Calculated properties

Q: What does DFT-r2SCAN give for an isolated Au impurity in Cr3PdN (space group P-4m2, No. 115) (remark: it replaces Pd; with a chemical potential of -0.3 eV for the replaced atom)?
A: The enthalpy of solution from the pure element is -0.44 eV.